With HSEsol, we obtain for SiGe (space group P21) (4/4 SL) a median optical transition energy E_med of 3.158 eV.